First-principles data

Na3BiO(OH)4·2H2O in P-1, electrons
functional: HSE06 + SOC
S (600 K, doping 1e+18 cm⁻³): -684 uV/K
S (600 K, doping 1e+19 cm⁻³): -485 uV/K
S (600 K, doping 1e+20 cm⁻³): -287 uV/K
S (600 K, doping 1e+21 cm⁻³): -87 uV/K